C5H4CoNO3P (P21/c)
functional: r²SCAN+rVV10
quadrupole coupling size (Co): 75.3 MHz
highest NQR line (Co): 15.5 MHz
field gradient Vzz (P): 0.44 ×10²¹ V/m²
field gradient's asymmetry (P): 0.65

SrSc(PO$_4$)$_2$ (C2/m)
functional: DFT-r2SCAN
quadrupole coupling size (Sc): 9.96 MHz
highest NQR line (Sc): 2.05 MHz
field gradient Vzz (P): 1.40 ×10²¹ V/m²
field gradient's asymmetry (P): 0.10

RbLiHg$_2$F$_8$ (P$\bar{1}$)
functional: DFT-r2SCAN
quadrupole coupling size (Li): 0.141 MHz
highest NQR line (Li): 0.080 MHz

Ta$_4$Ga$_2$N (Pbam)
functional: DFT-r2SCAN
quadrupole coupling size (N): 0.219 MHz
highest NQR line (N): 0.218 MHz

HfRuC (P$\bar{6}$2m)
functional: DFT-r2SCAN
quadrupole coupling size (Ru): 8.34 MHz
highest NQR line (Ru): 2.34 MHz

Cu$_2$ZnIn (P4/mmm)
functional: DFT-r2SCAN
quadrupole coupling size (Zn): 7.07 MHz
highest NQR line (Zn): 2.12 MHz
field gradient Vzz (In): -4.21 ×10²¹ V/m²
field gradient's asymmetry (In): 0.01
quadrupole coupling size (In): 78.5 MHz
highest NQR line (In): 13.1 MHz

ScPd$_5$B (P4/mmm)
functional: DFT-r2SCAN
quadrupole coupling size (B): 0.053 MHz
highest NQR line (B): 0.027 MHz

V6CrGe (Amm2)
functional: DFT-r2SCAN
quadrupole coupling size (Ge): 11.2 MHz
highest NQR line (Ge): 1.84 MHz

Mg$_{14}$ZnAl (P4/mmm)
functional: DFT-r2SCAN
quadrupole coupling size (Al): 1.33 MHz
highest NQR line (Al): 0.398 MHz

TiTaV$_2$O$_6$ (P1)
functional: r²SCAN+U
quadrupole coupling size (Ta): 713 MHz
highest NQR line (Ta): 152 MHz

LaMg$_4$Ga$_2$ (Cmmm)
functional: DFT-r2SCAN
quadrupole coupling size (Ga): 10.5 MHz
highest NQR line (Ga): 5.34 MHz

C$_{15}$H$_9$BrCl$_2$O (P2$_1$)
functional: r²SCAN+rVV10
quadrupole coupling size (Br): 558 MHz
highest NQR line (Br): 280 MHz

KO12Sb3Zn4 (R3, rhombohedral)
functional: DFT-r2SCAN
quadrupole coupling size (Sb): 65.7 MHz
highest NQR line (Sb): 18.0 MHz

HfTi$_2$Ir (Immm)
functional: DFT-r2SCAN
quadrupole coupling size (Ti): 15.8 MHz
highest NQR line (Ti): 3.19 MHz

YCuZnGe$_2$ (I$\bar{4}$m2)
functional: DFT-r2SCAN
quadrupole coupling size (Ge): 38.1 MHz
highest NQR line (Ge): 6.31 MHz

ZnBeO2 (I-42d)
functional: DFT-r2SCAN
quadrupole coupling size (Be): 0.077 MHz
highest NQR line (Be): 0.039 MHz
field gradient Vzz (O): -1.23 ×10²¹ V/m²
field gradient's asymmetry (O): 0.92
quadrupole coupling size (O): 0.763 MHz
highest NQR line (O): 0.204 MHz

ScCoIr (Imma)
functional: DFT-r2SCAN
quadrupole coupling size (Co): 45.0 MHz
highest NQR line (Co): 9.10 MHz

CsLiPbS$_2$ (C2/m)
functional: r²SCAN+rVV10
quadrupole coupling size (Li): 0.054 MHz
highest NQR line (Li): 0.030 MHz
field gradient Vzz (Pb): -31.2 ×10²¹ V/m²
field gradient's asymmetry (Pb): 0.23

LuCo4B4 (P42/nmc)
functional: DFT-r2SCAN
quadrupole coupling size (Co): 19.3 MHz
highest NQR line (Co): 4.09 MHz
field gradient Vzz (B): -0.59 ×10²¹ V/m²
field gradient's asymmetry (B): 0.45
quadrupole coupling size (B): 0.579 MHz
highest NQR line (B): 0.299 MHz

K6InTe4Cl (P63mc)
functional: r²SCAN+rVV10
quadrupole coupling size (Cl): 0.016 MHz
highest NQR line (Cl): 0.008 MHz

Li$_4$CuNBr$_2$ (Immm)
functional: DFT-r2SCAN
quadrupole coupling size (Cu): 55.4 MHz
highest NQR line (Cu): 27.8 MHz
field gradient Vzz (N): 3.15 ×10²¹ V/m²
field gradient's asymmetry (N): 0.22
quadrupole coupling size (N): 1.56 MHz
highest NQR line (N): 1.25 MHz

Pr2Ta2O7Cl2 (C2/m)
functional: DFT-r2SCAN
quadrupole coupling size (Cl): 6.54 MHz
highest NQR line (Cl): 3.58 MHz

Mn$_2$Ru$_4$GaGe (R$\bar{3}$m)
functional: DFT-r2SCAN
quadrupole coupling size (Ga): 1.64 MHz
highest NQR line (Ga): 0.818 MHz
field gradient Vzz (Ge): -0.50 ×10²¹ V/m²
field gradient's asymmetry (Ge): 0.00
quadrupole coupling size (Ge): 2.37 MHz
highest NQR line (Ge): 0.396 MHz

LaScS2 (R3m)
functional: DFT-r2SCAN
quadrupole coupling size (Sc): 2.80 MHz
highest NQR line (Sc): 0.601 MHz

RbMgAcBr6 (P-31c)
functional: r²SCAN+rVV10
quadrupole coupling size (Br): 63.4 MHz
highest NQR line (Br): 35.4 MHz

ScZrFe$_2$ (P4/mmm)
functional: DFT-r2SCAN
quadrupole coupling size (Zr): 25.2 MHz
highest NQR line (Zr): 7.57 MHz
field gradient Vzz (Fe): 2.83 ×10²¹ V/m²
field gradient's asymmetry (Fe): 0.00

Rb$_2$ZnCoF$_6$ (Fm$\bar{3}$m)
functional: r²SCAN+U
quadrupole coupling size (Zn): 0.198 MHz
highest NQR line (Zn): 0.059 MHz
field gradient Vzz (Co): 9.04 ×10²¹ V/m²
field gradient's asymmetry (Co): 0.00
quadrupole coupling size (Co): 91.9 MHz
highest NQR line (Co): 19.7 MHz

BaCu2MnCl8 (C2/m)
functional: r²SCAN+U+rVV10
quadrupole coupling size (Cu): 71.8 MHz
highest NQR line (Cu): 40.4 MHz
field gradient Vzz (Mn): -1.46 ×10²¹ V/m²
field gradient's asymmetry (Mn): 0.47
quadrupole coupling size (Mn): 11.6 MHz
highest NQR line (Mn): 3.36 MHz

La$_2$NiPdSi$_4$ (Amm2)
functional: DFT-r2SCAN
quadrupole coupling size (Pd): 33.8 MHz
highest NQR line (Pd): 9.30 MHz

Ba2Cu2Te5U (C2/m, monoclinic)
functional: r²SCAN+rVV10
quadrupole coupling size (Cu): 8.16 MHz
highest NQR line (Cu): 4.09 MHz

Mn$_2$Fe$_3$Zn (P4/mmm)
functional: DFT-r2SCAN
quadrupole coupling size (Zn): 9.30 MHz
highest NQR line (Zn): 2.79 MHz

Cu3InTiSe4 (P21/m)
functional: DFT-r2SCAN
quadrupole coupling size (Ti): 6.62 MHz
highest NQR line (Ti): 1.42 MHz